Simulation summary

Q: What does hybrid DFT (HSE06) give for rhombohedral LaAgO2 (R-3m, No. 166)?
A: The calculated least direct gap is 4.29 eV, the calculated band gap with spin-orbit coupling is 4.17 eV, the density is 5.96 g/cm³ and the energy above competing phases is -23 meV/atom.

Q: What does r2SCAN with HSE06 band edges give for indium substituting for cadmium in tetragonal CdZnSi2P4 (I-4, No. 82) (at the chemical potential limit most favorable to the defect)?
A: The formation energy with Fermi level at valence band top (charge +1) is -1.15 eV and the formation energy with Fermi level at valence band top (charge 0) is 0.94 eV.